At the HSE06 level, a hydrogen–vacancy defect pair (H_i–v_W) in 2H-S2W in P63/mmc (remark: v_W–H_i(-3) may not be converged; at or just beyond a band edge in HSE06) shows a transition level above valence band (-2/-3) of 1.50 eV and a transition level below conduction band (-2/-3) of 0.01 eV.
According to HSE06, PdSrTe3Zr in P21/m has a computed band gap with spin-orbit coupling of 0.00 eV.
At the PBEsol level, Y3AlB in Pm-3m shows a volume of 24.3 Å³ per atom.
At the r²SCAN level, B3HfNb in Cmcm shows a reflectance (450 nm) of 49 %, a reflectance (550 nm) of 52 %, a reflectance (633 nm) of 52 % and a reflectance (650 nm) of 52 %.